Simulation summary

Compound & Space group & Case & Theory & Remark & Surface semilocal electron affinity [eV] & Surface semilocal ionisation energy [eV] \\
\hline
Ti13W2O32 & C2 & (001) surface plane & r2SCAN+rVV10 & a learned potential puts a cut that couldn't be used 0.19 J/m² lower & 4.55 & 7.41 \\
silicon monoselenide & Cmc2_1 & (010) surface plane & r2SCAN+rVV10 & - & 4.24 & 4.85 \\
rhombohedral Al4C3 & R-3m & (0001) surface & r2SCAN meta-GGA & - & 2.43 & 4.13 \\
SnTeO4F2 & Pbcn & (010) surface plane & r2SCAN+rVV10 & - & 7.22 & 9.51 \\